Simulation summary

Crystal; Symmetry; Theory; Remark; Result
cubic LiMn₂S₄; Fd-3m; AM05; other calculations of this phase find no net moment; net magnetic moment 4.99 μB per formula unit
monoclinic Ba₃SrN₂F₂; Cm; HSE06; -; net moment per formula unit 0.00 μB
BeCdSi2P4; I-4; r2SCAN; -; net magnetic moment 0.00 μB per formula unit
Ca2(CO3)F2; Pbcn; r2SCAN; -; total magnetic moment 0.00 μB per formula unit
MgTi5B4N4; R-3m; r2SCAN; -; total magnetic moment 0.00 μB per formula unit
trigonal HfZr₂Rh₃; P-3m1; PBEsol; -; magnetic moment 0.00 μB per formula unit
Sr9Sb2Te6; P-4m2; r2SCAN+rVV10; -; total magnetic moment 0.00 μB/formula unit
orthorhombic MnIr₆In₅; Cmmm; r2SCAN; -; total spin moment 4.81 μB per formula unit
trigonal K₂LaO₂; P-3m1; PBE; -; net magnetic moment 0.00 μB per formula unit
monoclinic Cr₆C₃N; C2/m; r2SCAN; -; net moment per formula unit 0.00 μB
rhombohedral Rb₃LaBr₆; R-3; r2SCAN0; -; net magnetic moment 0.00 μB/formula unit
rhombohedral Zr₂Mn₃Ni; R-3m; r2SCAN; -; magnetic moment 7.37 μB per formula unit
trigonal KCrS₂ (potassium chromium disulfide); P-3m1; HSE06; another spin order may be lower; total spin moment per formula unit 3.0 μB
Co2V3O10; C2; r2SCAN; -; total magnetic moment 3.0 μB/formula unit
orthorhombic CaMn₂AsN; Cmcm; r2SCAN; -; total magnetic moment 0.00 μB per formula unit
ErNi2B2; C2/c; r2SCAN; 4f moments left out; total spin moment 0.00 μB per formula unit
Li5Zn2Al; P21/m; PBE; -; total spin moment 0.00 μB per formula unit
orthorhombic CaCo₂Ga₃; Cmcm; r2SCAN; -; total magnetic moment 0.00 μB per formula unit
tetragonal Mn₄Co₂SiGe; P-4m2; PBEsol; -; magnetic moment 6.0 μB/formula unit
orthorhombic Sc₂HfIr₃; Cmmm; r2SCAN; -; total magnetic moment 0.00 μB/formula unit
Cd2Si2SbAs3; C2; r2SCAN+rVV10; -; magnetic moment per formula unit 0.00 μB
Er2O2Se; P-3m1; PBEsol; other calculations of this phase find no net moment; magnetic moment 5.91 μB per formula unit
monoclinic Sr₂RhTiO₆; C2/m; r2SCAN; -; total magnetic moment per formula unit 1.0 μB
orthorhombic BaCu₂SnSeS₃; Ama2; r2SCAN; -; magnetic moment per formula unit 0.00 μB